{"compound": "Ca2RuH6", "space_group": "Fm-3m", "system": "reaction: release_Ru", "method": "the RPA on a reaction (on r2SCAN's orbitals)", "energy to give off solid Ru by the RPA [eV per Ru atom]": 1.8}